First-principles data

AuIn₂Rh₂ in P4/mbm, tetragonal by r²SCAN -> calculated band gap 0.0 eV
AsInTeZn in R3m, rhombohedral by r2SCAN+rVV10 -> calculated band gap 0.7 eV
AlGeLiO₆Si in P2, monoclinic by r²SCAN -> calculated band gap 5.0 eV
PrRbSe₂ in R-3m, rhombohedral, at 2 GPa by HSE -> calculated band gap 0.0 eV